Simulation summary

1. BaAg₂SiSe₄ (I-42m), positive charge carriers (holes): r2SCAN + spin-orbit coupling (remark: The undoped crystal's own electrons and holes change the coefficient by 10 μV/K or more up to 10¹⁸ per cm³ at 900 K, and the second set's often at heavier doping and lower temperature too. Those values hang on the gap, and on giving electrons and holes the same relaxation time. r2SCAN usually makes a gap too narrow. HSE06 gives these bands a gap of 1.21 eV) peak thermoelectric power factor per relaxation time at 300 K 2.8 ×10¹⁰ W/(m K² s), peak thermoelectric power factor per relaxation time at 600 K 10 ×10¹⁰ W/(m K² s), peak thermoelectric power factor per relaxation time at 900 K 20 ×10¹⁰ W/(m K² s)